Simulation summary

Compound & Symmetry & Method & Mean atomic volume [Å^3/atom] \\
\hline
Ni3Co8 & C2/m & DFT (r2SCAN) & 10.7 \\
K3FrF4 & Cmmm & hybrid DFT (HSE06) & 22.1 \\